Computed values

HSE06 run on Ag1 Sc1 Y2 [#123], (110) facet, 4.9 Å film finished: vacuum work function = 2.71 eV